Ta3AlC2 (P63/mmc) / DFT (r2SCAN) / modulus of rigidity (G): 170 GPa / elastic modulus: 412 GPa